Computed values

## Zr3NiPdAuAl3 (#174)
DFT (r2SCAN) results
electron occupation of the 4d subshell per zirconium atom: 3.0
band center ε_4d − EF of occupied Zr states: -2.17 eV
electron occupation of the 3d subshell per nickel atom: 8.8
band center ε_3d − EF of occupied Ni states: -2.41 eV
electron occupation of the 4d subshell per palladium atom: 9.1
band center ε_4d − EF of occupied Pd states: -4.05 eV

## Fr2ZnTiS4 (#70)
r²SCAN+rVV10 results
electron occupation of the 3d subshell per zinc atom: 10
DOS-weighted average of E − E_VBM over occupied Zn 3d states: -5.82 eV
electron occupation of the 3d subshell per titanium atom: 2.7
electron occupation of the 3p subshell per sulfur atom: 4.9
DOS-weighted average of E − E_VBM over occupied S 3p states: -1.41 eV

## SrMgCuSn2 (#119)
DFT (r2SCAN) results
electron occupation of the 3d subshell per copper atom: 9.8
band center ε_3d − EF of occupied Cu states: -2.83 eV
electron occupation of the 5s subshell per tin atom: 1.6
band center ε_5s − EF of occupied Sn states: -7.63 eV
electron occupation of the 5p subshell per tin atom: 3.8
band center ε_5p − EF of occupied Sn states: -2.39 eV

## Sc2Pd3Ga (P-3m1)
DFT (r2SCAN) results
electron occupation of the 4p subshell per gallium atom: 2.5
band center ε_4p − EF of occupied Ga states: -3.08 eV

## GdYCr2O8 (#119)
r²SCAN+U results
electron occupation of the 3d subshell per chromium atom: 3.9
DOS-weighted average of E − E_VBM over occupied Cr 3d states: -5.09 eV
electron occupation of the 2p subshell per oxygen atom: 4.8
DOS-weighted average of E − E_VBM over occupied O 2p states: -4.17 eV

## CaCuCl3 (#15)
r²SCAN+rVV10 results
electron occupation of the 3d subshell per copper atom: 9.8
DOS-weighted average of E − E_VBM over occupied Cu 3d states: -0.87 eV
electron occupation of the 3p subshell per chlorine atom: 5.7
DOS-weighted average of E − E_VBM over occupied Cl 3p states: -4.04 eV

## Y7Ga2Te2 (Imm2)
DFT (r2SCAN) results
electron occupation of the 4d subshell per yttrium atom: 2.1
band center ε_4d − EF of occupied Y states: -1.77 eV
electron occupation of the 4s subshell per gallium atom: 1.2
band center ε_4s − EF of occupied Ga states: -6.29 eV
electron occupation of the 4p subshell per gallium atom: 2.6
band center ε_4p − EF of occupied Ga states: -1.61 eV

## Sc6CuAl3 (#11)
DFT (r2SCAN) results
electron occupation of the 3d subshell per scandium atom: 1.9
band center ε_3d − EF of occupied Sc states: -1.41 eV
electron occupation of the 3d subshell per copper atom: 9.7
band center ε_3d − EF of occupied Cu states: -3.28 eV
electron occupation of the 3p subshell per aluminum atom: 2.6
band center ε_3p − EF of occupied Al states: -2.24 eV

## Gd3ONSe2 (#12)
DFT (r2SCAN) results
electron occupation of the 5d subshell per gadolinium atom: 1.6
DOS-weighted average of E − E_VBM over occupied Gd 5d states: -2.61 eV
electron occupation of the 4f subshell per gadolinium atom: 7.1
DOS-weighted average of E − E_VBM over occupied Gd 4f states: -3.53 eV
electron occupation of the 2p subshell per oxygen atom: 4.8
DOS-weighted average of E − E_VBM over occupied O 2p states: -2.96 eV

## GaSnF4 (#12)
DFT (r2SCAN) results
electron occupation of the 4s subshell per gallium atom: 0.8
DOS-weighted average of E − E_VBM over occupied Ga 4s states: -4.45 eV
electron occupation of the 4p subshell per gallium atom: 0.9
DOS-weighted average of E − E_VBM over occupied Ga 4p states: -3.34 eV
electron occupation of the 5s subshell per tin atom: 1.7
DOS-weighted average of E − E_VBM over occupied Sn 5s states: -3.15 eV

## Ba6Cu2Sn7 (#12)
DFT (r2SCAN) results
electron occupation of the 5p subshell per tin atom: 3.5
band center ε_5p − EF of occupied Sn states: -1.50 eV

## LiBaAlP2 (C2/m)
DFT (r2SCAN) results
electron occupation of the 5p subshell per barium atom: 6.0
DOS-weighted average of E − E_VBM over occupied Ba 5p states: -13.33 eV
electron occupation of the 3p subshell per aluminum atom: 1.9
electron occupation of the 3p subshell per phosphorus atom: 4.5
DOS-weighted average of E − E_VBM over occupied P 3p states: -1.94 eV

## Sn3Te2Se (#164)
r²SCAN+rVV10 results
electron occupation of the 5s subshell per tin atom: 1.9
band center ε_5s − EF of occupied Sn states: -6.74 eV
electron occupation of the 5p subshell per tin atom: 1.9
electron occupation of the 5s subshell per tellurium atom: 1.8
band center ε_5s − EF of occupied Te states: -11.97 eV
electron occupation of the 5p subshell per tellurium atom: 4.3

## BiCm3Ru4O14 (#5)
DFT (r2SCAN) results
Cm 5f PDOS per atom integrated over occupied states: 7.1
centroid of the occupied Cm 5f PDOS (VBM set to zero): -1.99 eV
electron occupation of the 4d subshell per ruthenium atom: 5.9
DOS-weighted average of E − E_VBM over occupied Ru 4d states: -3.53 eV
electron occupation of the 2p subshell per oxygen atom: 4.8
DOS-weighted average of E − E_VBM over occupied O 2p states: -4.40 eV

## LiIrIn2 (Fm-3m)
DFT (r2SCAN) results
electron occupation of the 5d subshell per iridium atom: 8.3
band center ε_5d − EF of occupied Ir states: -2.44 eV
electron occupation of the 5s subshell per indium atom: 1.1
band center ε_5s − EF of occupied In states: -6.43 eV
electron occupation of the 5p subshell per indium atom: 2.2
band center ε_5p − EF of occupied In states: -3.68 eV

## Hf3TiC2Sb2 (#156)
DFT (r2SCAN) results
electron occupation of the 5d subshell per hafnium atom: 3.0
electron occupation of the 3d subshell per titanium atom: 2.9
band center ε_3d − EF of occupied Ti states: -2.37 eV
electron occupation of the 2p subshell per carbon atom: 3.4
band center ε_2p − EF of occupied C states: -3.71 eV
electron occupation of the 5s subshell per antimony atom: 1.6

## InAsO3 (#62)
DFT (r2SCAN) results
electron occupation of the 5s subshell per indium atom: 0.6
DOS-weighted average of E − E_VBM over occupied In 5s states: -6.18 eV
electron occupation of the 5p subshell per indium atom: 0.8
DOS-weighted average of E − E_VBM over occupied In 5p states: -4.59 eV
electron occupation of the 4s subshell per arsenic atom: 1.3
DOS-weighted average of E − E_VBM over occupied As 4s states: -7.09 eV

## Mg3InGa (P21/m)
DFT (r2SCAN) results
electron occupation of the 4p subshell per gallium atom: 2.9
band center ε_4p − EF of occupied Ga states: -2.93 eV

## Hf6MnIn2 (#189)
DFT (r2SCAN) results
electron occupation of the 5p subshell per indium atom: 2.5
band center ε_5p − EF of occupied In states: -2.36 eV

## Ca3In8 (C2/m)
DFT (r2SCAN) results
electron occupation of the 5s subshell per indium atom: 1.2
band center ε_5s − EF of occupied In states: -5.72 eV
electron occupation of the 5p subshell per indium atom: 2.3
band center ε_5p − EF of occupied In states: -2.94 eV

## Sc(SeO3)(OH) (P-1)
DFT (r2SCAN) results
electron occupation of the 3d subshell per scandium atom: 1.1
DOS-weighted average of E − E_VBM over occupied Sc 3d states: -2.93 eV
electron occupation of the 1s subshell per hydrogen atom: 0.3
DOS-weighted average of E − E_VBM over occupied H 1s states: -5.32 eV
electron occupation of the 4p subshell per selenium atom: 2.1
DOS-weighted average of E − E_VBM over occupied Se 4p states: -4.62 eV

## Ag2SnGeS4 (#31)
DFT (r2SCAN) results
electron occupation of the 4d subshell per silver atom: 9.8
DOS-weighted average of E − E_VBM over occupied Ag 4d states: -3.06 eV
electron occupation of the 5s subshell per tin atom: 1.8
DOS-weighted average of E − E_VBM over occupied Sn 5s states: -5.44 eV
electron occupation of the 5p subshell per tin atom: 1.7
electron occupation of the 4s subshell per germanium atom: 1.2

## La2Au4SnBi (#164)
DFT (r2SCAN) results
electron occupation of the 5s subshell per tin atom: 1.5
band center ε_5s − EF of occupied Sn states: -7.16 eV
electron occupation of the 5p subshell per tin atom: 3.0
band center ε_5p − EF of occupied Sn states: -2.48 eV
electron occupation of the 6s subshell per bismuth atom: 1.8
band center ε_6s − EF of occupied Bi states: -10.91 eV

## In2SnTe2 (#12)
r²SCAN+rVV10 results
electron occupation of the 5s subshell per tellurium atom: 1.8
band center ε_5s − EF of occupied Te states: -11.49 eV
electron occupation of the 5p subshell per tellurium atom: 4.3
band center ε_5p − EF of occupied Te states: -3.01 eV

## Pd8Se2S (#12)
DFT (r2SCAN) results
electron occupation of the 4d subshell per palladium atom: 9.3
band center ε_4d − EF of occupied Pd states: -2.74 eV
electron occupation of the 4p subshell per selenium atom: 4.2
band center ε_4p − EF of occupied Se states: -5.54 eV
electron occupation of the 3p subshell per sulfur atom: 4.3
band center ε_3p − EF of occupied S states: -5.83 eV

## TiTaGe2As2 (#99)
DFT (r2SCAN) results
electron occupation of the 3d subshell per titanium atom: 3.0
band center ε_3d − EF of occupied Ti states: -1.98 eV
electron occupation of the 5d subshell per tantalum atom: 4.1
band center ε_5d − EF of occupied Ta states: -2.97 eV
electron occupation of the 4s subshell per germanium atom: 1.3
band center ε_4s − EF of occupied Ge states: -9.27 eV

## Cs2BaZnBi2 (Pmc21)
r²SCAN+rVV10 results
electron occupation of the 5p subshell per cesium atom: 6.0
band center ε_5p − EF of occupied Cs states: -10.54 eV
electron occupation of the 5p subshell per barium atom: 6.0
band center ε_5p − EF of occupied Ba states: -13.92 eV
electron occupation of the 3d subshell per zinc atom: 10
band center ε_3d − EF of occupied Zn states: -7.41 eV

## CaPtZn2 (#62)
DFT (r2SCAN) results
electron occupation of the 5d subshell per platinum atom: 9.4
band center ε_5d − EF of occupied Pt states: -3.47 eV
electron occupation of the 3d subshell per zinc atom: 10
band center ε_3d − EF of occupied Zn states: -7.38 eV

## B2S2O9 (#5)
r²SCAN+rVV10 results
electron occupation of the 2p subshell per boron atom: 1.1
DOS-weighted average of E − E_VBM over occupied B 2p states: -6.88 eV
electron occupation of the 3p subshell per sulfur atom: 1.3
DOS-weighted average of E − E_VBM over occupied S 3p states: -6.67 eV
electron occupation of the 2p subshell per oxygen atom: 4.8
DOS-weighted average of E − E_VBM over occupied O 2p states: -3.07 eV

## BaRuPoO6 (#149)
DFT (r2SCAN) results
electron occupation of the 5p subshell per barium atom: 5.9
DOS-weighted average of E − E_VBM over occupied Ba 5p states: -11.09 eV
electron occupation of the 4d subshell per ruthenium atom: 5.5
DOS-weighted average of E − E_VBM over occupied Ru 4d states: -4.20 eV
electron occupation of the 6p subshell per polonium atom: 1.5
DOS-weighted average of E − E_VBM over occupied Po 6p states: -5.27 eV

## La6GeSe4 (Cmcm)
r²SCAN+rVV10 results
electron occupation of the 4p subshell per germanium atom: 3.0
band center ε_4p − EF of occupied Ge states: -1.71 eV
electron occupation of the 4p subshell per selenium atom: 4.4
band center ε_4p − EF of occupied Se states: -4.37 eV

## Ti3VS8 (#166)
r²SCAN+rVV10 results
electron occupation of the 3d subshell per titanium atom: 2.6
electron occupation of the 3d subshell per vanadium atom: 3.6
band center ε_3d − EF of occupied V states: -2.75 eV
electron occupation of the 3p subshell per sulfur atom: 4.5
band center ε_3p − EF of occupied S states: -3.03 eV